Computed values

compound	symmetry	case	method	remark	c-axis resistivity scaling figure of merit (ρ<sub>0λ</sub>) [10⁻¹⁶ Ω m²]
tetragonal La<sub>2</sub>CaAl	No. 99	-	DFT-r2SCAN	-	54.56
rhombohedral ordered Al<sub>0.5</sub>Ga<sub>0.5</sub>	No. 166	cell parameters taken from MgGa	DFT-r2SCAN	doubtful	6.368
IrAuSn4	P4/mmm	-	DFT-r2SCAN	-	13.50
Hf2MoC3	P-3m1	-	DFT-r2SCAN	-	30.16